Calculated properties

| Formula | Symmetry | System | Method | Remark | Result |
|---|---|---|---|---|---|
| monoclinic MnSn2O2Cl2 | #12 | two-dimensional crystal, 1 layer | LDA | not the ground state | surface ionization potential 4.95 eV |
| cubic TaTc | #221 | hole carriers | r2SCAN + SOC | The undoped crystal's own electrons and holes change the coefficient by 10 μV/K or more up to 10²¹ per cm³ at 300 K, up to 10²¹ at 600 K and up to 10²¹ at 900 K, and the second set's often at heavier doping and lower temperature too. Those values hang on the overlap, and on giving electrons and holes the same relaxation time. HSE06 gives these bands no gap | thermoelectric power (TEP) at 600 K with doping of 1e+18 per cubic centimetre 6 uV/K; thermoelectric power (TEP) at 600 K with doping of 1e+19 per cubic centimetre 6 uV/K; thermoelectric power (TEP) at 600 K with doping of 1e+20 per cubic centimetre 6 uV/K; thermoelectric power (TEP) at 600 K with doping of 1e+21 per cubic centimetre 6 uV/K |
| cubic Fe3PdP | #221 | - | HSE06 | - | magnetic moment 1.84 μB/atom |
| NaInGe2 | C2221 | - | r2SCAN+rVV10 | - | modulus of elasticity in shear 33 GPa; modulus of elasticity in tension 81 GPa |
| Ge2LaNbO6 | R3 | - | vdW-DF-C09 | - | calculated band gap 2.37 eV |
| orthorhombic BaSrZr2O6 | #65 | hole carriers | HSE06 + SOC | - | thermoelectric power (TEP) at room temperature with doping of 1e+18 per cubic centimetre 650 uV/K; thermoelectric power (TEP) at room temperature with doping of 1e+19 per cubic centimetre 453 uV/K; thermoelectric power (TEP) at room temperature with doping of 1e+20 per cubic centimetre 269 uV/K; thermoelectric power (TEP) at room temperature with doping of 1e+21 per cubic centimetre 131 uV/K |
| orthorhombic VP2O7 | #43 | - | r2SCAN+U | - | P_s 43.1 μC cm⁻²; upper limit of the energy barrier to polarisation reversal 76.6 meV atom⁻¹ |
| orthorhombic MgPt2In | #63 | - | WC | - | density of electronic states g(E) within roughly 0.2 eV on either side of the Fermi level 0.261 states/eV per atom |
| MnCo3Si4 | R3 | - | HSE06 | - | calculated bandgap E_g for a single spin orientation 1.91 eV |
| Co4Cu5 | I4/mmm | - | r2SCAN | doubtful: the cell isn't fully relaxed | lowest Γ-point phonon frequency excluding acoustic modes (imaginary reported as negative) -220.7 cm⁻¹ |
| CsPbFe2Br8 | Cm | - | r2SCAN+U+rVV10 | - | electron density-of-states effective mass 19 m₀; N_C (300 K) 2.1e+21 cm⁻³; spacing of the two lowest conduction bands in the spin channel of the CBM 0.00 eV; hole effective mass 21 m₀; hole DOS mass m_dh 7.9 m₀; effective DOS N_v (T = 300 K) 5.5e+20 cm⁻³ |
| tetragonal HfV2In | #123 | on the lattice of HfZr2In | SCAN | - | magnetic moment 1.14 μB/atom |